With DFT (r2SCAN), we obtain for intermetallic La2Ir3PdGa4 (P-4m2) a L* value of 78, an a* value of -4, a b* (CIELAB color) of -1 and a C*_ab of 4.
Calculations on intermetallic Cu2Au2Sn (P4/mbm) with DFT (r2SCAN) yield a L* value of 88, an a* value of 0.00, a b* (CIELAB color) of 7 and a C*_ab of 7.
Calculations on magnesium antimonide (Mg8Sb) (I4/mmm) with DFT (r2SCAN) yield a L* value of 92, an a* value of 1, a b* (CIELAB color) of 2 and a C*_ab of 2.
With DFT (r2SCAN), we obtain for intermetallic SrPt2In5 (Immm) a L* value of 84, an a* value of 1, a b* (CIELAB color) of 4 and a C*_ab of 4.
Calculations on magnesium zirconium tantalum nitride (Mg2Zr3TaN6) (C2/m) with DFT (r2SCAN) yield a L* value of 70, an a* value of 17, a b* (CIELAB color) of 42 and a C*_ab of 45.
Calculations on scandium aluminum boride (ScAlB4) (Pbam) with DFT (r2SCAN) yield a L* value of 73, an a* value of 2, a b* (CIELAB color) of 2 and a C*_ab of 3.
Calculations on intermetallic Mg15Hf (P-6m2) with DFT (r2SCAN) yield a L* value of 91, an a* value of 2, a b* (CIELAB color) of -1 and a C*_ab of 2.
Calculations on Sr2YPd4Sn3 (P-4m2) with DFT (r2SCAN) yield a L* value of 76, an a* value of 5, a b* (CIELAB color) of 5 and a C*_ab of 7.
Calculations on Pt3Cu3Zn2 (Pmmm) with DFT (r2SCAN) yield a L* value of 81, an a* value of 1, a b* (CIELAB color) of 1 and a C*_ab of 2.
With DFT (r2SCAN), we obtain for zirconium titanium indium nitride (ZrTi3In2N2) (P3m1) a L* value of 78, an a* value of 0.00, a b* (CIELAB color) of 4 and a C*_ab of 4.
With DFT (r2SCAN), we obtain for Fe3Al2Si4 (Cmcm) a L* value of 71, an a* value of 0.00, a b* (CIELAB color) of -1 and a C*_ab of 1.
With DFT (r2SCAN), we obtain for intermetallic La2Ni2Ru (C2/c) a L* value of 80, an a* value of 1, a b* (CIELAB color) of 2 and a C*_ab of 2.